PBEsol run on Sr4Br3Cl5 in No. 6 finished: cell volume V = 373.0 Å³, number of formula units Z = 1, volume per atom = 31.09 Å³